Calculated properties

r2SCAN gives HfZr<sub>2</sub>PdNi<sub>3</sub>As<sub>4</sub> [#6] a unit cell volume (Z = 1) of 181.4 Å³ and a volume per atom of 16.49 Å³. r2SCAN predicts that BiScO<sub>3</sub> [#87] has a unit cell volume (40 atoms) of 620.8 Å³ and a volume per atom of 15.52 Å³. rev-vdW-DF2 gives tetragonal CsSrCl<sub>3</sub> a unit cell volume of 348.8 Å³ and a number of formula units Z of 2. r2SCAN gives In2Ga2PAs3 [R3m] a unit cell volume (hexagonal axes) of 598.5 Å³ and a number of formula units Z of 3.